- ZrHfOx glass (Zr:Hf = 53:47): r2SCAN+rVV10 (remark: a learned potential made the glass) Cahill-Pohl minimum thermal conductivity at 300 K 0.96 W/(m K), Cahill-Pohl minimum thermal conductivity at high temperature 1.1 W/(m K), longitudinal speed of sound 5.14 km/s, transverse speed of sound 2.64 km/s
- Mn3PtTi4 in Pmmm, no. 47: r2SCAN density 8.27 g/cm³, cohesive energy 4.64 eV/atom, states at Fermi level 0.45 per eV per atom
- LaMg2Pt in Cmcm, no. 63: r2SCAN bulk modulus 64 GPa
- diiron boride (001) [I4/mcm] grown on TbZn (110) [Pm-3m], fit 2: r2SCAN+rVV10 work of separation 3.37 J/m², shortest distance across 2.15 Å, contact potential 1.78 eV